First-principles data

CsGaHg2Te4 (space group I222) by r2SCAN meta-GGA => cell volume V (16 atoms) 641.2 Å³
ordered CaIrIn0.5Ga1.5 (space group Cm) by r2SCAN meta-GGA => unit-cell volume (16 atoms) 320.6 Å³
GeSi3 (space group R3m) by DFT (PBEsol) => unit cell volume (hexagonal axes) 495.3 Å³, number of formula units Z 6
TiIrGe (space group Pnma) by r2SCAN meta-GGA => volume of the unit cell (Z = 4) 182.8 Å³